Compound	Symmetry	System	Method	C_V/V [MJ/(m³ K)]
Mn(SO4)2 (manganese(IV) sulfate)	No. 12	at 300 kelvin	r2SCAN+U+rVV10	2.10
Ba2CdB6O12	No. 148	at 300 kelvin	DFT-r2SCAN	2.06